With PBE, we obtain for BiAlBr6 in P-1 a volume of the conventional unit cell (Z = 2) of 643.0 Å³ and a volume per atom of 40.19 Å³.
With r2SCAN, we obtain for SrLaMg<sub>2</sub>Ni in P4/mmm, #123 a cell volume (5 atoms) of 142.2 Å³.
Calculations on Mn5B6 in Cmmm with r2SCAN yield a conventional cell volume (Z = 2) of 180.8 Å³ and a volume per atom of 8.220 Å³.
Calculations on Sr2CaSbBr3 in P4/mmm with PBEsol yield a cell volume (Z = 1) of 244.5 Å³.
With PBE, we obtain for MnIr5In2B2 in P4/mbm a unit-cell volume (Z = 2) of 278.4 Å³ and a volume per atom of 13.92 Å³.
Calculations on CdHg2Zn2S5 in R3m with r2SCAN+D3(BJ) yield a conventional cell volume (hexagonal axes) of 684.6 Å³ and a number of atoms in the cell of 30.
With PBE+D3(BJ), we obtain for orthorhombic tungsten telluride a cell volume V (12 atoms) of 294.5 Å³.
With PBEsol, we obtain for Ta<sub>2</sub>MoPd in Fm-3m, #225 a cell volume V of 260.4 Å³ and a number of formula units Z of 4.
With HSE06, we obtain for LiCaBi in P-62m, #189 a cell volume V (9 atoms) of 238.2 Å³ and a volume per atom of 26.47 Å³.
Calculations on Ag<sub>6</sub>SiSO<sub>8</sub> in I4<sub>1</sub>/amd, #141 with r2SCAN yield a unit cell volume (Z = 4) of 866.3 Å³ and a volume per atom of 13.54 Å³.
With HSE06, we obtain for VPt4Si5 in P3m1 a unit cell volume of 159.4 Å³, a number of formula units Z of 1 and a volume per atom of 15.94 Å³.
With PET-OMat-S (machine-learned potential), we obtain for Ga<sub>2</sub>AlNSb<sub>2</sub> in Imm2, #44 a volume of the unit cell of 261.7 Å³ and a number of formula units Z of 2.
Calculations on Rb<sub>4</sub>ZrTe<sub>3</sub>Se in Pnma, #62 with r2SCAN yield a cell volume (36 atoms) of 1602 Å³.
Calculations on Rb<sub>2</sub>CuNiCl<sub>6</sub> in P-3m1, #164 with PET-OMat-S (machine-learned potential) yield a volume of the conventional unit cell of 258.5 Å³, a number of atoms in the cell of 10 and a volume per atom of 25.85 Å³.
Calculations on TaP (tantalum phosphide) in I4<sub>1</sub>md, #109 with MACE-MPA-0 (machine-learned potential) yield a cell volume (8 atoms) of 124.0 Å³.
With r2SCAN+U, we obtain for Sr<sub>5</sub>Fe<sub>4</sub>WO<sub>15</sub> in C2/m, #12 a unit cell volume (Z = 2) of 597.5 Å³ and a volume per atom of 11.95 Å³.